Calculated properties

LiNbO3-type ZnSnO₃ by DFT-r2SCAN => VBM shift per unit temperature at 300 K excluding lattice expansion 0.43 meV/K, zero-point shift ΔE_VBM without lattice expansion 266 meV, valence band edge shift at 300 K (fixed lattice) 338 meV
Sn(SeO3)2 (space group P21/c) by DFT-r2SCAN => CBM shift per unit temperature at 300 K excluding lattice expansion -0.62 meV/K, CBM ZPR (fixed lattice) -264 meV, phonon-induced CBM shift at T = 300 K in a fixed cell -391 meV
beta-SiB₃ by DFT-r2SCAN => VBM shift per unit temperature at 300 K excluding lattice expansion 0.16 meV/K, zero-point shift ΔE_VBM without lattice expansion 154 meV, valence band edge shift at 300 K (fixed lattice) 173 meV
ZrTiO4 (space group P2/c) by DFT-r2SCAN => VBM shift per unit temperature at 300 K excluding lattice expansion 0.26 meV/K, zero-point shift ΔE_VBM without lattice expansion 234 meV, valence band edge shift at 300 K (fixed lattice) 270 meV
Ba3 O5 Si1 (space group I4/mcm, No. 140) by DFT-r2SCAN => CBM shift per unit temperature at 300 K excluding lattice expansion -0.36 meV/K, CBM ZPR (fixed lattice) -234 meV, phonon-induced CBM shift at T = 300 K in a fixed cell -296 meV
Cu1 S3 Sn1 Y1 (space group P2₁/m, No. 11) by DFT-r2SCAN => CBM shift per unit temperature at 300 K excluding lattice expansion -0.26 meV/K, CBM ZPR (fixed lattice) -57 meV, phonon-induced CBM shift at T = 300 K in a fixed cell -112 meV
Ag2CdSiS4 (space group Pmn21) by DFT-r2SCAN => CBM shift per unit temperature at 300 K excluding lattice expansion -0.16 meV/K, CBM ZPR (fixed lattice) -43 meV, phonon-induced CBM shift at T = 300 K in a fixed cell -76 meV
ZnAl₂O₄ spinel (space group Fd-3m, No. 227) by DFT-r2SCAN => CBM shift per unit temperature at 300 K excluding lattice expansion -0.19 meV/K, CBM ZPR (fixed lattice) -197 meV, phonon-induced CBM shift at T = 300 K in a fixed cell -222 meV
ordered CdTe₀.₅Se₀.₅ (space group I-42d, No. 122) by DFT-r2SCAN => VBM shift per unit temperature at 300 K excluding lattice expansion 0.18 meV/K, zero-point shift ΔE_VBM without lattice expansion 26 meV, valence band edge shift at 300 K (fixed lattice) 67 meV